When Mn₃RuSi₄Y₂ (P4̄m2) is calculated with PBEsol+SOC, the total magnetic moment per formula unit is 5.85 μB. When TmTh2Pt2AgSn3 (P3m1) is calculated with r²SCAN+rVV10 (remark: 4f moments left out), the magnetic moment is 0.00 μB/formula unit. We ran r2SCAN on CdO₆RhSr₃ (R3̄c) and found that its total spin moment is 1.00 μB per formula unit. When IrW (Pnma) is calculated with r2SCAN, the magnetic moment is 0.00 μB per formula unit. We ran r2SCAN on Cu₂Ni₂O₁₆VW₃ (P2) (remark: the magnetic order is undecided) and found that its magnetic moment is 0.00 μB per formula unit. When Au₃V (Pm3̄m) is calculated with LDA (remark: other calculations of this phase find no net moment), the total magnetic moment is 3.30 μB/formula unit. When Fe3Cd (Cmmm) is calculated with WC (remark: doubtful: a reported test of magnetic order or of stability may not show what is said of it; another spin order may be lower), the total spin moment per formula unit is 7.46 μB. When CaCu₂Sn₂ (P4/nmm) is calculated with r2SCAN, the total magnetic moment is 0.00 μB per formula unit. We ran r²SCAN+rVV10 on botallackite (ClCu₂H₃O₃) and found that its total spin moment is 0.00 μB/formula unit. When GeO₃Pb (Pm3̄m) is calculated with HSE06, the total magnetic moment is 0.00 μB per formula unit. When O₆SbScSr₂ (R3̄) is calculated with r2SCAN, the total magnetic moment is 0.00 μB/formula unit. When Rh2O3(II)-type Al₂O₃ is calculated with HSE06, the net magnetic moment is 0.00 μB/formula unit. When Cu₃NiO₆ (P2/m) is calculated with r2SCAN, the total magnetic moment is 0.00 μB/formula unit. When CaOSc₂ (R3̄m) is calculated with r2SCAN, the total magnetic moment per formula unit is 0.00 μB. We ran r2SCAN on CN₁₃Si₈SrY₃ (P3) and found that its total spin moment is 0.00 μB/formula unit. We ran r²SCAN+rVV10 on InS₃Sc (R3̄) and found that its magnetic moment is 0.00 μB/formula unit. We ran PBEsol on MnMo₆Se₈ (R3̄) (remark: other calculations of this phase find no net moment) and found that its total magnetic moment is 4.32 μB/formula unit. We ran PBEsol+SOC on HfMnCoPt (Pmmm) (remark: another spin order may be lower) and found that its magnetic moment per formula unit is 3.75 μB. When N₂O₃Ti₃ (Cmcm) is calculated with HSE06+D3, the total magnetic moment is 0.00 μB per formula unit. When perovskite F₃MnTl is calculated with PBE (remark: not the ground state), the total spin moment per formula unit is 5.0 μB. We ran PBE+U on CoF₄K (Amm2) (remark: another spin order may be lower) and found that its net magnetic moment is 1.33 μB per formula unit. When Ca₃Ge₄La (Imm2) is calculated with r2SCAN, the net magnetic moment is 0.00 μB/formula unit. We ran r2SCAN on Co₂Rh (P3̄m1) and found that its total magnetic moment per formula unit is 4.08 μB. We ran r2SCAN on RhO2 (Pa-3) and found that its total magnetic moment is 0.79 μB per formula unit.